| Crystal | Space group | Functional | Result |
|---|---|---|---|
| V6Mo3Al2Zn | Immm | HSE03 | unit cell volume 334.2 Å³; number of atoms in the cell 24 |
| α-Ca | - | revTPSS | unit cell volume (4 atoms) 167.9 Å³ |
| NaBC | P-6m2 | HSE06 | unit cell volume (Z = 1) 28.37 Å³ |
| tetragonal ZnO | No. 136 | vdW-DF-cx | unit cell volume 101.0 Å³; number of atoms in the cell 8; volume per atom 12.62 Å³ |